Within LDA, TiFeO3 in R3c is found to have a unit-cell volume (hexagonal axes, Z = 6) of 293.6 Å³.
Within r2SCAN+U, Tl2V3O7 in Cm is found to have a unit cell volume (Z = 2) of 452.9 Å³.
Within r2SCAN, Ga3SiCP2N in Pm is found to have a unit cell volume of 120.1 Å³, a number of formula units Z of 1 and a volume per atom of 15.01 Å³.
Within r2SCAN, AgCd in P4/mmm (remark: doubtful: it relaxed to a cell whose proportions differ from the given one's by over 8%) is found to have a volume of the unit cell (2 atoms) of 37.51 Å³.
KAt in P63/mmc was studied in PET-MAD-S 1.6 (machine-learned potential), where its conventional cell volume equals 247.9 Å³ and its number of atoms in the cell equals 4.
Cs3Ag3P2 in R-3m was studied in PBEsol, where its cell volume (hexagonal axes, 24 atoms) equals 725.6 Å³.
Within MS2, SnSi3C2Ge2 in Cm is found to have a volume of the unit cell of 253.9 Å³ and a number of atoms in the cell of 16.
Within LDA, Sc4HfRu in P4/mmm is found to have a cell volume of 121.2 Å³ and a number of formula units Z of 1.